Simulation summary

[r2SCAN] GaBaSbO (Pmn2_1, orthorhombic), spin-restricted: ΔEf = -1.66 eV/atom
[r2SCAN] Ta2Hf3N4 (R-3m, rhombohedral), spin-restricted: ΔEf = -1.54 eV/atom
[r2SCAN] SiAs (Amm2, orthorhombic): ΔEf = -0.11 eV/atom
[r2SCAN+D4] SiHI2F (P2_1/m, monoclinic): ΔEf = -1.03 eV/atom